| formula | space group | method | result |
|---|---|---|---|
| SrCaAsCl | R3m | r2SCAN+rVV10 | unit cell volume (hexagonal axes, Z = 3) 340.9 Å³; volume per atom 28.41 Å³ |
| ZrCu2Ge2 | I4/mmm | HSE06 | unit-cell volume 155.1 Å³; number of formula units Z 2 |
| B2 AlCo | - | optB86b-vdW | unit cell volume 22.80 Å³; number of atoms in the cell 2; volume per atom 11.40 Å³ |
| Zr2Nb3AlGeSi2 | P4_1 | r²SCAN | unit cell volume 622.1 Å³; number of atoms in the cell 36; volume per atom 17.28 Å³ |
| Ba3SrNi2H8 | Amm2 | PBEsol | unit-cell volume 438.9 Å³; number of formula units Z 2; volume per atom 15.67 Å³ |
| LuHfTaO6 | Pc | PBE | volume of the unit cell 216.7 Å³; number of atoms in the cell 18 |
| TaNbN2 | Amm2 | PET-OMat-S (machine-learned potential) | unit cell volume 176.5 Å³; number of formula units Z 4 |
| Pt2Cu5Ag | I4/mmm | HSE06 | cell volume V (16 atoms) 216.3 Å³ |
| ordered Zr0.5Ti0.5O2 | Pmma | PBEsol | unit cell volume 153.3 Å³; number of atoms in the cell 12 |
| anti-CdI2-type Ta2C | - | AM05 | volume of the conventional unit cell (Z = 1) 40.73 Å³; volume per atom 13.58 Å³ |
| WMoS3Se | P3m1 | GFN1-xTB (tight binding) | volume of the conventional unit cell 212.8 Å³; number of formula units Z 2 |
| InAlSb2 | P4/mmm | PBEsol | unit cell volume 96.97 Å³; number of atoms in the cell 4 |
| YPd6Sn4 | P-6m2 | r²SCAN | unit cell volume 209.7 Å³; number of formula units Z 1 |
| Ni8Cu3Ga4Sn2Ge2 | R-3m | r²SCAN | cell volume (hexagonal axes) 774.6 Å³; number of atoms in the cell 57 |
| BaSrAg4Ge2Si2 | Amm2 | HSE06 | cell volume 435.1 Å³; number of atoms in the cell 20 |
| Nb3Ge | P1 | r²SCAN | conventional cell volume (64 atoms) 1123 Å³; volume per atom 17.55 Å³ |
| Co2Al3 | P-3m1 | EAM (force field) | volume of the unit cell (Z = 1) 77.42 Å³ |
| YNi4Al | Cmmm | r²SCAN | conventional cell volume (12 atoms) 165.8 Å³ |
| Bi2Si3O9 | P6_3/m | r²SCAN | unit cell volume (28 atoms) 385.8 Å³; volume per atom 13.78 Å³ |
| MgCd2ZnSe4 | Pmm2 | PET-MAD-S 1.6+D3(BJ) (machine-learned potential) | cell volume 208.6 Å³; number of formula units Z 1 |
| Mg16NS15 | Fmm2 | r2SCANh | cell volume V 2808 Å³; number of atoms in the cell 128 |
| GdSb2 | Cmce | r2SCAN+rVV10 | volume of the unit cell (24 atoms) 669.8 Å³; volume per atom 27.91 Å³ |
| ordered SnSe0.5S0.5 | Pmc2_1 | r2SCAN+rVV10 | conventional cell volume (8 atoms) 207.7 Å³; volume per atom 25.96 Å³ |
| K2Pb2O3 | I2_13 | PBE | volume of the conventional unit cell (28 atoms) 642.6 Å³ |
| Ti2Fe3Al | P4/mmm | EAM (force field) | unit cell volume (6 atoms) 83.72 Å³; volume per atom 13.95 Å³ |
| SrCaSn | P-62m | r²SCAN | volume of the unit cell 316.0 Å³; number of atoms in the cell 9 |
| Cu2HgSiSe4 | I-42m | r²SCAN | conventional cell volume 360.3 Å³; number of atoms in the cell 16 |
| Sc2TiN3 | I4/mmm | r²SCAN | cell volume V (12 atoms) 127.9 Å³; volume per atom 10.66 Å³ |
| Ba5InAl5 | P-6m2 | r²SCAN | volume of the unit cell 363.7 Å³; number of atoms in the cell 11 |
| Ni3Sb | P6_3/mmc | PET-OMat-S (machine-learned potential) | unit cell volume (Z = 2) 103.1 Å³ |
| In5Al2P4As3 | R3m | PBEsol | cell volume V (hexagonal axes, 42 atoms) 1050 Å³ |
| cubic antiperovskite Sr3GeO | Pm-3m | PBEsol | unit-cell volume (Z = 1) 125.7 Å³ |